DFT results

* SrLa2Pt [#166]: DFT-r2SCAN magnetic moment per atom 0.12 Bohr magnetons per atom